Computed values

C6H12MgO14P2 (space group P-1); r2SCAN+rVV10; energy of formation -1.2 eV per atom
KVSbI6 (space group P312); r2SCAN+U+rVV10; distance to the next valence band of its spin 0.04 eV
P-6m2 WN(10-10) on I4/mmm SnF4(001); r2SCAN+rVV10 (remark: this method failed a lab check: work of separation); work of separation 0.39 J/m²
La4GaNTe (space group Cmcm); r2SCAN+rVV10; field gradient Vzz (Ga) -0.64 ×10²¹ V/m²; field gradient's asymmetry (Ga) 0.38; quadrupole coupling size (Ga) 2.64 MHz; highest NQR line (Ga) 1.35 MHz; field gradient Vzz (N) 3.31 ×10²¹ V/m²; field gradient's asymmetry (N) 0.07
BaPt(CN)4·4H2O (space group C2/c); r2SCAN+rVV10 shifted to the HSE06 gap; onset of direct absorption at 10 per μm 2.04 eV; efficiency of an ideal solar cell 0.5 μm thick by direct absorption 21.1 %
RhIn4 (space group P4/mmm); r²SCAN; states at the Fermi level 0.54 per eV per atom
Sn2AsTe (space group R-3m); r2SCAN+rVV10; band centre from the Fermi level (filled shells, As 4p) -3.21 eV; electrons per atom (filled shells, Te 5s) 1.8; band centre from the Fermi level (filled shells, Te 5s) -11.44 eV; electrons per atom (filled shells, Te 5p) 4.2; band centre from the Fermi level (filled shells, Te 5p) -3.03 eV
Sr2Bi2O2Se3 (space group C2/m), T = 600 K; r²SCAN; lattice thermal conductivity 0.79 W/(m K); isotopically pure lattice thermal conductivity 0.79 W/(m K); lattice thermal conductivity in 100 nm grains 0.74 W/(m K); lattice thermal diffusivity 0.48 mm²/s; isochoric heat capacity 1.64 MJ/(m³ K); heat capacity weighted anharmonic linewidth percent of frequency 7.6